DFT results

Crystal  Symmetry  Theory  Result
cubic SnSbF6  Fm-3m, no. 225  DFT (r2SCAN)  ħω_p (intraband, unscreened) 2.84 eV; lowest plasmon energy 1.58 eV; threshold photon energy ħω_ib for interband absorption 2.32 eV; transparency window width above the plasmon energy 0.74 eV; total solar absorptance of an opaque surface 62 %; visible light transmittance of a 10 nm film 92 %
cubic Fe3Ir  Fm-3m, no. 225  DFT (r2SCAN)  ħω_p (intraband, unscreened) 5.56 eV; lowest plasmon energy 15.95 eV; −Re(ε)/Im(ε) at a wavelength of 633 nm 0.14; total solar absorptance of an opaque surface 38 %; visible light transmittance of a 10 nm film 21 %; average interband ε₂ between 800 and 2500 nm 38
FeNiRh2  I-4m2  DFT (r2SCAN)  ħω_p (intraband, unscreened) 4.40 eV; minimum principal-axis bare plasma energy ħω_p,min 4.21 eV; −Re(ε)/Im(ε) at a wavelength of 633 nm 0.38; total solar absorptance of an opaque surface 31 %; visible light transmittance of a 10 nm film 11 %; hyperbolic window width 0.00 eV
tetragonal ScCo2NiB  P4/mmm, no. 123  DFT (r2SCAN)  ħω_p (intraband, unscreened) 1.89 eV; minimum principal-axis bare plasma energy ħω_p,min 1.84 eV; lowest plasmon energy 16.20 eV; total solar absorptance of an opaque surface 47 %; visible light transmittance of a 10 nm film 22 %; hyperbolic window width 0.00 eV
monoclinic Hf4AlSi4  C2/m, no. 12  DFT (r2SCAN)  ħω_p (intraband, unscreened) 3.42 eV; minimum principal-axis bare plasma energy ħω_p,min 3.08 eV; lowest plasmon energy 18.43 eV; total solar absorptance of an opaque surface 45 %; visible light transmittance of a 10 nm film 24 %; hyperbolic window width 0.00 eV
tetragonal SrZrRh  P4/nmm, no. 129  DFT (r2SCAN)  ħω_p (intraband, unscreened) 2.93 eV; minimum principal-axis bare plasma energy ħω_p,min 1.15 eV; lowest plasmon energy 11.36 eV; total solar absorptance of an opaque surface 51 %; visible light transmittance of a 10 nm film 35 %; hyperbolic window width 0.17 eV
tetragonal Mg4RhIn3  P4/mmm, no. 123  DFT (r2SCAN)  ħω_p (intraband, unscreened) 7.27 eV; minimum principal-axis bare plasma energy ħω_p,min 7.00 eV; lowest plasmon energy 11.92 eV; −Re(ε)/Im(ε) at a wavelength of 633 nm 1.4; total solar absorptance of an opaque surface 20 %; visible light transmittance of a 10 nm film 23 %
monoclinic La2Ru2Zn3  C2/m, no. 12  DFT (r2SCAN)  ħω_p (intraband, unscreened) 2.83 eV; minimum principal-axis bare plasma energy ħω_p,min 2.09 eV; lowest plasmon energy 12.44 eV; total solar absorptance of an opaque surface 43 %; visible light transmittance of a 10 nm film 24 %; hyperbolic window width 0.00 eV
Sc2TiNiIr2Al3  Amm2  DFT (r2SCAN)  ħω_p (intraband, unscreened) 2.87 eV; minimum principal-axis bare plasma energy ħω_p,min 2.52 eV; lowest plasmon energy 15.20 eV; total solar absorptance of an opaque surface 43 %; visible light transmittance of a 10 nm film 23 %; hyperbolic window width 0.00 eV
orthorhombic BaCu3In2  Cmcm, no. 63  DFT (r2SCAN)  ħω_p (intraband, unscreened) 3.64 eV; minimum principal-axis bare plasma energy ħω_p,min 2.91 eV; lowest plasmon energy 10.52 eV; −Re(ε)/Im(ε) at a wavelength of 633 nm 0.45; total solar absorptance of an opaque surface 35 %; visible light transmittance of a 10 nm film 26 %
orthorhombic CaCu5P2  Immm, no. 71  DFT (r2SCAN)  ħω_p (intraband, unscreened) 4.74 eV; minimum principal-axis bare plasma energy ħω_p,min 4.52 eV; lowest plasmon energy 16.04 eV; total solar absorptance of an opaque surface 49 %; visible light transmittance of a 10 nm film 46 %; hyperbolic window width 0.00 eV
monoclinic Y3IrZn3  C2/m, no. 12  DFT (r2SCAN)  ħω_p (intraband, unscreened) 2.95 eV; minimum principal-axis bare plasma energy ħω_p,min 2.07 eV; lowest plasmon energy 13.21 eV; −Re(ε)/Im(ε) at a wavelength of 633 nm 0.30; total solar absorptance of an opaque surface 40 %; visible light transmittance of a 10 nm film 33 %
Y6Ag5Ga  Cmmm  DFT (r2SCAN)  ħω_p (intraband, unscreened) 3.26 eV; minimum principal-axis bare plasma energy ħω_p,min 3.15 eV; lowest plasmon energy 11.52 eV; −Re(ε)/Im(ε) at a wavelength of 633 nm 0.27; total solar absorptance of an opaque surface 43 %; visible light transmittance of a 10 nm film 44 %
trigonal CaLaNi2As2  P-3m1, no. 164  DFT (r2SCAN)  ħω_p (intraband, unscreened) 3.34 eV; minimum principal-axis bare plasma energy ħω_p,min 0.56 eV; lowest plasmon energy 14.20 eV; total solar absorptance of an opaque surface 53 %; visible light transmittance of a 10 nm film 40 %; hyperbolic window width 0.05 eV
orthorhombic Nb6Mo5Ga  Immm, no. 71  DFT (r2SCAN)  ħω_p (intraband, unscreened) 4.47 eV; minimum principal-axis bare plasma energy ħω_p,min 4.18 eV; lowest plasmon energy 11.48 eV; −Re(ε)/Im(ε) at a wavelength of 633 nm 0.10; total solar absorptance of an opaque surface 35 %; visible light transmittance of a 10 nm film 15 %
V2NiRh5  I4/mmm  DFT (r2SCAN)  ħω_p (intraband, unscreened) 4.82 eV; minimum principal-axis bare plasma energy ħω_p,min 4.59 eV; lowest plasmon energy 9.53 eV; −Re(ε)/Im(ε) at a wavelength of 633 nm 0.26; total solar absorptance of an opaque surface 27 %; visible light transmittance of a 10 nm film 6 %
tetragonal TaNi9Al2  P4/mmm, no. 123  DFT (r2SCAN)  ħω_p (intraband, unscreened) 2.52 eV; minimum principal-axis bare plasma energy ħω_p,min 2.15 eV; lowest plasmon energy 18.37 eV; −Re(ε)/Im(ε) at a wavelength of 633 nm 0.36; total solar absorptance of an opaque surface 36 %; visible light transmittance of a 10 nm film 17 %
tetragonal YCu4Au8  I4/mmm, no. 139  DFT (r2SCAN)  ħω_p (intraband, unscreened) 5.10 eV; minimum principal-axis bare plasma energy ħω_p,min 4.50 eV; −Re(ε)/Im(ε) at a wavelength of 633 nm 1.2; total solar absorptance of an opaque surface 28 %; visible light transmittance of a 10 nm film 37 %; hyperbolic window width 0.00 eV
tetragonal LaNiAgGa2  P4/nmm, no. 129  DFT (r2SCAN)  ħω_p (intraband, unscreened) 4.38 eV; minimum principal-axis bare plasma energy ħω_p,min 2.92 eV; lowest plasmon energy 12.55 eV; −Re(ε)/Im(ε) at a wavelength of 633 nm 0.55; total solar absorptance of an opaque surface 36 %; visible light transmittance of a 10 nm film 36 %
orthorhombic Hf2BN  Cmcm, no. 63  DFT (r2SCAN)  ħω_p (intraband, unscreened) 4.30 eV; minimum principal-axis bare plasma energy ħω_p,min 3.77 eV; lowest plasmon energy 20.21 eV; −Re(ε)/Im(ε) at a wavelength of 633 nm 0.29; total solar absorptance of an opaque surface 43 %; visible light transmittance of a 10 nm film 32 %
tetragonal La2Ni4GaP3  P-4m2, no. 115  DFT (r2SCAN)  ħω_p (intraband, unscreened) 3.88 eV; minimum principal-axis bare plasma energy ħω_p,min 2.92 eV; lowest plasmon energy 15.90 eV; total solar absorptance of an opaque surface 49 %; visible light transmittance of a 10 nm film 33 %; hyperbolic window width 0.00 eV
tetragonal Pd8P  I4/mmm, no. 139  DFT (r2SCAN)  ħω_p (intraband, unscreened) 4.77 eV; minimum principal-axis bare plasma energy ħω_p,min 4.64 eV; −Re(ε)/Im(ε) at a wavelength of 633 nm 0.74; total solar absorptance of an opaque surface 28 %; visible light transmittance of a 10 nm film 22 %; hyperbolic window width 0.00 eV
tetragonal YRh4B4  P4_2/n, no. 86  DFT (r2SCAN)  ħω_p (intraband, unscreened) 2.37 eV; minimum principal-axis bare plasma energy ħω_p,min 1.89 eV; lowest plasmon energy 20.52 eV; total solar absorptance of an opaque surface 48 %; visible light transmittance of a 10 nm film 23 %; hyperbolic window width 0.00 eV
CdI2-type TiTe2  -  r2SCAN+rVV10  ħω_p (intraband, unscreened) 2.76 eV; minimum principal-axis bare plasma energy ħω_p,min 1.92 eV; lowest plasmon energy 17.63 eV; total solar absorptance of an opaque surface 55 %; visible light transmittance of a 10 nm film 44 %; hyperbolic window width 0.00 eV
monoclinic Sc4Ni2GaGe4  C2/m, no. 12  DFT (r2SCAN)  ħω_p (intraband, unscreened) 2.16 eV; minimum principal-axis bare plasma energy ħω_p,min 1.55 eV; lowest plasmon energy 16.52 eV; total solar absorptance of an opaque surface 47 %; visible light transmittance of a 10 nm film 24 %; hyperbolic window width 0.00 eV
Ba3YSb2O9  P-3m1  DFT (r2SCAN)  ħω_p (intraband, unscreened) 2.12 eV; minimum principal-axis bare plasma energy ħω_p,min 0.54 eV; lowest plasmon energy 1.21 eV; threshold photon energy ħω_ib for interband absorption 1.93 eV; transparency window width above the plasmon energy 0.73 eV; total solar absorptance of an opaque surface 80 %
orthorhombic URe2  -  DFT (r2SCAN)  ħω_p (intraband, unscreened) 3.12 eV; minimum principal-axis bare plasma energy ħω_p,min 2.78 eV; lowest plasmon energy 17.46 eV; −Re(ε)/Im(ε) at a wavelength of 633 nm 0.07; total solar absorptance of an opaque surface 33 %; visible light transmittance of a 10 nm film 11 %
orthorhombic Zr5In2Ge2  Cmce, no. 64  DFT (r2SCAN)  ħω_p (intraband, unscreened) 2.39 eV; minimum principal-axis bare plasma energy ħω_p,min 1.30 eV; lowest plasmon energy 15.81 eV; total solar absorptance of an opaque surface 48 %; visible light transmittance of a 10 nm film 26 %; hyperbolic window width 0.00 eV
tetragonal ordered W0.5Mo0.5Ge2  P4/mmm, no. 123  DFT (r2SCAN)  ħω_p (intraband, unscreened) 2.54 eV; minimum principal-axis bare plasma energy ħω_p,min 2.32 eV; lowest plasmon energy 20.09 eV; total solar absorptance of an opaque surface 47 %; visible light transmittance of a 10 nm film 11 %; hyperbolic window width 0.00 eV
ScZrCo4  F-43m  DFT (r2SCAN)  ħω_p (intraband, unscreened) 3.50 eV; lowest plasmon energy 9.73 eV; −Re(ε)/Im(ε) at a wavelength of 633 nm 0.09; total solar absorptance of an opaque surface 38 %; visible light transmittance of a 10 nm film 16 %; average interband ε₂ between 800 and 2500 nm 47
tetragonal VRh6Zn  P4/mmm, no. 123  DFT (r2SCAN)  ħω_p (intraband, unscreened) 4.97 eV; minimum principal-axis bare plasma energy ħω_p,min 4.50 eV; lowest plasmon energy 21.48 eV; −Re(ε)/Im(ε) at a wavelength of 633 nm 0.43; total solar absorptance of an opaque surface 26 %; visible light transmittance of a 10 nm film 8 %
tetragonal FeNiPd6  P4/mmm, no. 123  DFT (r2SCAN)  ħω_p (intraband, unscreened) 5.68 eV; minimum principal-axis bare plasma energy ħω_p,min 5.60 eV; −Re(ε)/Im(ε) at a wavelength of 633 nm 0.80; total solar absorptance of an opaque surface 29 %; visible light transmittance of a 10 nm film 21 %; hyperbolic window width 0.00 eV